Sc5RhIn4 (P4/mmm) | r2SCAN | n(In 5p) per atom summed over filled states: 2.5 | occupied In 5p band center relative to the Fermi level: -2.57 eV
monoclinic Ir8As23P(010) surface (Pm, #6) | r2SCAN | WF: 4.91 eV
alpha-Ti (P63/mmc, #194) | r2SCAN | average linear TEC at T = 100 K: 4.0 10⁻⁶/K | average linear TEC at T = 200 K: 6.5 10⁻⁶/K | average linear TEC at room temperature: 7.3 10⁻⁶/K | average linear TEC at T = 400 K: 7.6 10⁻⁶/K | average linear TEC at T = 500 K: 7.8 10⁻⁶/K | average linear TEC at T = 700 K: 8.0 10⁻⁶/K [expt.: linear thermal expansion coefficient = 8.6 10⁻⁶/K (α, 293 K)]
rhombohedral Ra2EuBiO6 (R-3, #148) | r2SCAN | Bi–O nearest-neighbor distance: 2.11 angstrom | Eu–O nearest-neighbor distance: 2.28 angstrom | Ra–O nearest-neighbor distance: 3.01 angstrom